Computed values

MgScTa [I4mm, no. 107]; PBEsol; min. optical phonon freq. at Γ (imag. as negative) 142.3 1/cm
MgCdZnSe3 [P63mc, no. 186], neutral hydrogen in an interstitial position (H(i)), 36-atom supercell, referenced to the pure elements; WC (remark: doubtful: it includes the strain energy of another functional's geometry); formation energy E_f 1.87 eV